First-principles data

[r²SCAN+rVV10 with HSE06 band edges] zinc-blende cadmium(II) telluride in F-43m, no. 216, substitutional Y on the Cd site (YCd), in the growth that favours it most (remark: further charges may be stable): formation energy (E_F = E_g/2) = 0.79 eV
[r²SCAN+rVV10 with HSE06 band edges] Tl₄SiS₄ in Cc, no. 9, Si vacancy (VSi), in the growth that favours it most (remark: further charges may be stable): formation energy (E_F = E_g/2) = 0.51 eV
[r²SCAN+rVV10 with HSE06 band edges] Mg3Se2S in Cc, S vacancy, in the growth that favours it most: formation energy (E_F = E_g/2) = 1.43 eV
[r²SCAN+rVV10 with HSE06 band edges] Sr₂AlGeP in P2₁/m, no. 11, substitutional B on the Ge site (BGe), in the growth that favours it most: formation energy (E_F = E_g/2) = 2.65 eV